DFT results

LaCu2Ga2 (No. 139) / DFT (r2SCAN) / 5d orbital population per La atom (occupied states): 2.2 / La 5d-band center vs. EF (occupied states): -2.23 eV / 4f orbital population per La atom (occupied states): 0.2 / La 4f-band center vs. EF (occupied states): -1.66 eV / 3d orbital population per Cu atom (occupied states): 9.7 / Cu 3d-band center vs. EF (occupied states): -3.23 eV
Ir2CoNiAl4 (No. 99) / DFT (r2SCAN) / DOS within ~0.2 eV of EF: 0.250 states/eV per atom / degree of spin polarisation around EF: 22.10 % / maximum spin magnetic moment on a single atom: 0.901 Bohr magnetons
Y3BiO7 (No. 63) / r²SCAN shifted to the HSE06 gap / photon energy at which the direct absorption coefficient reaches 1 μm⁻¹: 3.23 eV / calculated E_onset − Eg: 0.35 eV / photon energy at which the direct absorption coefficient reaches 10 μm⁻¹: 3.86 eV / direct-transition absorption coefficient α(589 nm): 0.00 per μm / ideal solar cell efficiency for a 0.5 μm thick absorber with direct absorption only: 2.4 %
RbK5Br6 (No. 12) / r²SCAN+rVV10 / incompressibility: 17 GPa
orthorhombic lanthanum yttrium oxide, oxygen-site vacancy (V_O), site 8d at 0.19 0.57 0.69, in the growth that favours it most / r²SCAN with HSE06 band edges (remark: further charges may be stable) / formation energy with the Fermi level at midgap: -0.52 eV
C11H11FO2 (No. 4) / r²SCAN+rVV10 / Vzz at the F nucleus: 27.4 ×10²¹ V/m² / F quadrupolar asymmetry parameter ηQ: 0.14
UAgP2 (I4/mmm) / hybrid DFT (HSE06) (remark: doubtful: it includes the strain energy of another functional's geometry) / formation energy per atom: -0.68 eV per atom
CoSnF7 (Pnna) / r²SCAN+U+rVV10 / maximum local magnetic moment: 3.15 Bohr magnetons / magnetization: 0.00 T / energy by which FM order is favored over the best competing order: -35 meV per magnetic atom